Computed values

Within DFT-r2SCAN, tetragonal VCr₂Si (P4₂/mmc) is found to have an energy above hull (E_hull) of 35 meV atom⁻¹, a cohesive energy per atom of 4.39 eV atom⁻¹, a N(EF) of 0.61 per eV per atom, an unrenormalized Sommerfeld coefficient γ0 of 5.76 mJ/(mol K²) and a theoretical density of 6.48 g/cm³.

Within DFT-r2SCAN, CrFe12Ge3 (Pm-3m) is found to have an energy above hull (E_hull) of 91 meV atom⁻¹, a cohesive energy per atom of 4.42 eV atom⁻¹, a N(EF) of 0.86 per eV per atom, an unrenormalized Sommerfeld coefficient γ0 of 32.3 mJ/(mol K²) and a theoretical density of 8.19 g/cm³.

cubic TiRuRhIn (F4̄3m) was studied in DFT-r2SCAN, where its energy above hull (E_hull) equals 12 meV atom⁻¹, its cohesive energy per atom equals 5.37 eV atom⁻¹, its N(EF) equals 0.10 per eV per atom, its unrenormalized Sommerfeld coefficient γ0 equals 0.96 mJ/(mol K²) and its theoretical density equals 9.91 g/cm³.

trigonal AgGaS₂ (P3m1) was studied in r²SCAN, harmonic, at constant volume, where its harmonic heat capacity CV at 298 K (r2SCAN) equals 92.4 J/(mol K). As measured, AgGaS2 (I-42d) has a heat capacity of 97.6 J/(mol K) (292 K).

hexagonal Ta₂Mn₃Fe (P6₃/mmc) (double counting: fixed, bands: pbesol, kelvin: 600) was studied in PBEsol+DMFT at 600 K with a fixed double counting, where its magnetic-ion PDOS normalized to the total DOS at the poorer DMFT gap edge (0 when the gap is absent or determined by a wide band) equals 0.00 % and its electronic heat capacity coefficient by DMFT equals 40.8 mJ/(mol K²).

Within DFT-r2SCAN, tetragonal Na₂SrCd₂ (I4/mmm) is found to have an energy above hull (E_hull) of 93 meV atom⁻¹, a cohesive energy per atom of 1.35 eV atom⁻¹, a N(EF) of 0.60 per eV per atom, an unrenormalized Sommerfeld coefficient γ0 of 7.10 mJ/(mol K²) and a theoretical density of 3.74 g/cm³.

cubic MgFe₄P₁₂ (Im3̄) was studied in DFT-r2SCAN, where its energy above hull (E_hull) equals 99 meV atom⁻¹, its cohesive energy per atom equals 3.92 eV atom⁻¹, its N(EF) equals 0.37 per eV per atom, its unrenormalized Sommerfeld coefficient γ0 equals 14.8 mJ/(mol K²) and its theoretical density equals 4.40 g/cm³.

Within PBEsol+DMFT, tetragonal TaMoN (P4/nmm) is found to have a Sommerfeld coefficient of 1.785 mJ/(mol K²).

rhombohedral Ba₃Bi(BO₃)₃ (R3̄) was studied in DFT-r2SCAN, where its CV at 50 K equals 83 J/(mol K), its CV at 100 K equals 166 J/(mol K), its CV at 200 K equals 240 J/(mol K), its CV at 298 K equals 283 J/(mol K), its CV at 600 K equals 350 J/(mol K) and its CV at 1000 K equals 378 J/(mol K).

Within DFT-r2SCAN, NbCoP (P21/m) is found to have an energy above hull (E_hull) of 40 meV atom⁻¹, a cohesive energy per atom of 5.69 eV atom⁻¹, a N(EF) of 0.61 per eV per atom, an unrenormalized Sommerfeld coefficient γ0 of 4.35 mJ/(mol K²) and a theoretical density of 8.00 g/cm³.

Within PBEsol+DMFT, tetragonal PtPdSb₄ (P4/mmm) is found to have a Sommerfeld coefficient of 4.686 mJ/(mol K²).

Within PBEsol+DMFT, tetragonal PdPt₂Al (P4/mmm) is found to have a Sommerfeld coefficient of 7.988 mJ/(mol K²).

tetragonal Pa₂Os₂In (P4/mbm) was studied in DFT-r2SCAN, where its energy above hull (E_hull) equals 8 meV atom⁻¹, its cohesive energy per atom equals 6.67 eV atom⁻¹, its N(EF) equals 0.85 per eV per atom, its unrenormalized Sommerfeld coefficient γ0 equals 10.00 mJ/(mol K²), its theoretical density equals 15.16 g/cm³ and its E_form (SOC) equals -0.418 eV atom⁻¹.

LaTi2Ir2 (I4/mmm) was studied in DFT-r2SCAN, where its energy above hull (E_hull) equals 0.0 meV atom⁻¹, its cohesive energy per atom equals 6.39 eV atom⁻¹, its N(EF) equals 0.96 per eV per atom, its unrenormalized Sommerfeld coefficient γ0 equals 11.35 mJ/(mol K²), its theoretical density equals 10.26 g/cm³ and its E_form (SOC) equals -0.877 eV atom⁻¹.

trigonal VTaCSe₂ (P3m1) was studied in PBEsol+DMFT, where its Sommerfeld coefficient equals 2.745 mJ/(mol K²).

BaYAgSe2S (Cmcm) was studied in r²SCAN+rVV10, where its lattice vibrational entropy at 50 K equals 33.6 J/(mol K), its lattice vibrational entropy at 100 K equals 93.0 J/(mol K), its lattice vibrational entropy at 200 K equals 179.4 J/(mol K), its lattice vibrational entropy at 298 K equals 235.8 J/(mol K), its lattice vibrational entropy at 600 K equals 337.8 J/(mol K) and its lattice vibrational entropy at 1000 K equals 414.0 J/(mol K).